r2SCAN meta-GGA run on MnSi4 (Im-3m, #229), on the lattice of MnGe4 finished: mean density of states in a window of roughly ±0.2 eV centred on E_F = 0.476 states/eV per atom, spin polarization near the Fermi level = 21.79 %, largest local spin magnetic moment μ_spin = 3.051 μ_B
vdW-DF-C09 run on Ta2Nb3Hg (Cmmm) finished: mean density of states in a window of roughly ±0.2 eV centred on E_F = 0.939 states/eV per atom
revTPSS run on Cu3AsSe3S (R3m, #160), at 1 GPa finished: mean density of states in a window of roughly ±0.2 eV centred on E_F = 0.369 states/eV per atom
GAM run on AlCu4Co2 (C2/m, #12), -3% biaxial strain in the (001) plane, other dimensions held finished: mean density of states in a window of roughly ±0.2 eV centred on E_F = 0.722 states/eV per atom, spin polarization near the Fermi level = -56.79 %, largest local spin magnetic moment μ_spin = 1.342 μ_B
TPSS run on Cu2ScLa (Fm-3m, #225) finished: mean density of states in a window of roughly ±0.2 eV centred on E_F = 0.948 states/eV per atom
optB88-vdW+SOC run on Ni3CoS4 (P-43m, #215) finished: mean density of states in a window of roughly ±0.2 eV centred on E_F = 0.844 states/eV per atom, largest local spin magnetic moment μ_spin = 0.888 μ_B, magnitude of the largest atomic orbital magnetic moment = 0.007 μ_B
HSE06 hybrid DFT run on AlMoNbTi (P4mm, #99), +1.8% shear strain between [001] and [110] finished: mean density of states in a window of roughly ±0.2 eV centred on E_F = 0.308 states/eV per atom, Fermi-surface average of v_F = 2.921 10⁵ m/s, strain energy per atom = 1.503 meV atom⁻¹, σ_shear = 1.538 GPa
MS-PBEl run on PdCoV2 (P4/mmm, #123), (1 1 0) surface, 5.5 Å film finished: mean density of states in a window of roughly ±0.2 eV centred on E_F = 1.046 states/eV per atom
MS2 run on Ti3Pd5 (P4/mmm), +2.4% uniaxial strain along [100] finished: mean density of states in a window of roughly ±0.2 eV centred on E_F = 0.638 states/eV per atom
r2SCAN meta-GGA run on CoNbHfGe2 (C2/m, #12) finished: mean density of states in a window of roughly ±0.2 eV centred on E_F = 0.467 states/eV per atom
r2SCAN meta-GGA run on YbCu2Si2, (100) film, about 8 Å thick, with Pt for the outermost Cu finished: mean density of states in a window of roughly ±0.2 eV centred on E_F = 0.539 states/eV per atom
PBEsol+SOC run on UFeGa5 (P4/mmm), +2% uniaxial strain along [110] (remark: doubtful) finished: mean density of states in a window of roughly ±0.2 eV centred on E_F = 1.002 states/eV per atom, largest local spin magnetic moment μ_spin = 0.010 μ_B
vdW-DF3-opt1 run on CuY2Se (Cmcm, #63), (1 0 0) surface, 7.7 Å film finished: mean density of states in a window of roughly ±0.2 eV centred on E_F = 0.990 states/eV per atom
rMS-RPBEl run on Ir2Ti2Ca (I4/mmm, #139), at 5 GPa finished: mean density of states in a window of roughly ±0.2 eV centred on E_F = 0.772 states/eV per atom
mBEEF run on InTa3 (P4/mmm, #123), -2.4% biaxial strain in the (100) plane finished: mean density of states in a window of roughly ±0.2 eV centred on E_F = 0.560 states/eV per atom, Fermi-surface average of v_F = 3.556 10⁵ m/s, strain energy per atom = 15.40 meV atom⁻¹, avg. in-plane stress (+ = tension) = -5.310 GPa
r2SCAN meta-GGA run on Fe2CoPdNi2, (100) film, about 11 Å thick (on the ordered crystal's own axes), with Au for the outermost Ni finished: mean density of states in a window of roughly ±0.2 eV centred on E_F = 0.655 states/eV per atom, spin polarization near the Fermi level = -60.36 %, largest local spin magnetic moment μ_spin = 3.219 μ_B
DFT (PBEsol) run on InZr6Si (P-6m2, #187) finished: mean density of states in a window of roughly ±0.2 eV centred on E_F = 0.652 states/eV per atom
DFT (PBEsol) run on Zr6FeCo5 (Cmmm), (010) surface, 20.0 Å film finished: mean density of states in a window of roughly ±0.2 eV centred on E_F = 0.845 states/eV per atom, spin polarization near the Fermi level = 9.60 %, largest local spin magnetic moment μ_spin = 0.899 μ_B
optB88-vdW run on Mo4Cr2Ta3 (P-3m1, #164) finished: mean density of states in a window of roughly ±0.2 eV centred on E_F = 0.618 states/eV per atom
HSE06 hybrid DFT run on PtRu3Lu2 (R-3m, #166) finished: mean density of states in a window of roughly ±0.2 eV centred on E_F = 0.385 states/eV per atom
PBEsol+SOC run on ZrPdF6 (R-3, #148), at 1.5 GPa finished: mean density of states in a window of roughly ±0.2 eV centred on E_F = 1.066 states/eV per atom
DFT (PBEsol) run on Ta2BP (P63/mmc, #194) finished: mean density of states in a window of roughly ±0.2 eV centred on E_F = 0.222 states/eV per atom, Hill shear modulus = 158.5 GPa, VRH Young's modulus = 388.6 GPa, elastic constant C11 = 381.0 GPa, elastic constant C12 = 134.4 GPa, elastic constant C13 = 166.9 GPa
r2SCAN+rVV10 run on hexagonal dipalladium silicide finished: mean density of states in a window of roughly ±0.2 eV centred on E_F = 0.190 states/eV per atom
vdW-DF3-opt2 run on VHfTa2N4 (P4mm, #99) finished: mean density of states in a window of roughly ±0.2 eV centred on E_F = 0.507 states/eV per atom